Simulation summary

According to DFT (r2SCAN), SnPtU (space group P-62m) has an electric field gradient (EFG) V_zz at tin nuclei of 9.02 ×10²¹ V/m².
At the r2SCAN+rVV10 level, tetragonal LaOBr (001) on top of rutile IrO2 (110) (remark: this method missed its lab check) shows a film-normal component of the film material's bulk static dielectric tensor of 11.1 and a bulk high-frequency dielectric constant of the film material along the film normal of 4.27.
At the PBE+D3 level, perovskite CoRbF3 shows a volume per atom of 14.2 Å3/atom.
According to r2SCAN+rVV10, ThCe2Sr3P6 (space group C2/m) has an enthalpy of formation of -1.54 eV per atom.
According to r2SCAN with hybrid band edges, amorphous AlBO3 on 4H-SiC (remark: a learned potential made the glass) has an E_v(semiconductor) - E_v(insulator) of 3.56 eV.
At the DFT (r2SCAN) level, SnAgF5 (space group C2/c) shows an electron effective mass m* of 0.53 m_0.
At the DFT (r2SCAN) level, Sr2GaRuO6 (space group Fm-3m) shows a Curie–Weiss temperature of -325 K.
According to DFT (r2SCAN), PdNaK2F6 (space group I4/mmm) has a shortest Pd–F bond length of 1.95 Å, a shortest Na–F bond length of 2.19 Å and a shortest K–F bond length of 2.93 Å.
Experiment gives SrO (NaCl structure, Fm-3m) a smallest direct gap of 5.79 eV (2 K, at X). At the hybrid DFT (HSE06) level, SrO (space group Pm-3m) shows a calculated minimum vertical gap between the valence and conduction bands of 4.39 eV.
At the r2SCAN+rVV10 with HSE06 band edges level, an In-on-Ag antisite defect in InAgSeS (space group Cc) (under the most favorable growth conditions for the defect) (remark: further charges may be stable) shows a formation energy ΔE_f with the Fermi level at the center of the bandgap of 0.65 eV.
According to DFT (r2SCAN), Cu5Si (space group Cm) has a Cu 3d contribution to N(E_F) in states per eV per Cu atom of 0.10 and a Si 3p contribution to N(E_F) in states per eV per Si atom of 0.37.
At the r2SCAN+U level, FeO (space group C2/c) shows a mass-specific heat capacity at room temperature of 0.595 kJ/(kg K).
According to GW (G₀W₀@HSE06), Si2Se (space group Cmcm) has a calculated band gap of 1.04 eV.
According to hybrid DFT (HSE06), K2Pt(CN)4 (space group Pccn) has a calculated minimum vertical gap between the valence and conduction bands of 3.77 eV, a calculated electronic band gap E_g with SOC included of 3.56 eV, a calculated density of 2.70 g/cc and an E_hull (compound itself excluded from the hull) of -9 meV atom⁻¹.
At the r2SCAN + spin-orbit coupling level, electrons in ThCu2Si2 (space group I4/mmm) (remark: The undoped crystal's own electrons and holes change the coefficient by 10 μV/K or more up to 10²¹ per cm³ at 300 K, up to 10²¹ at 600 K and up to 10²¹ at 900 K, and the second set's often at heavier doping and lower temperature too. Those values, of which some even have their sign reversed, hang on the overlap, and on giving electrons and holes the same relaxation time. r2SCAN can close a real gap) shows a maximum PF/τ at room temperature of 0.077 ×10¹⁰ W/(m K² s), a maximum PF/τ at 600 K of 0.35 ×10¹⁰ W/(m K² s) and a maximum PF/τ at 900 K of 2.1 ×10¹⁰ W/(m K² s).
According to DFT (r2SCAN), AgAu4In (space group C2/m) has a G of 17.8 GPa, a Young modulus of 50.9 GPa, a Poisson's ratio σ of 0.43, a calculated density of 15.5 g/cc, an incompressibility K of 128 GPa and a universal anisotropy index (5G_V/G_R + K_V/K_R − 6) of 1.4.